Simulation summary

| Compound | Space group | Functional | Bulk elastic modulus [GPa] |
|---|---|---|---|
| La4PdGa | C2/c | r2SCAN | 30 |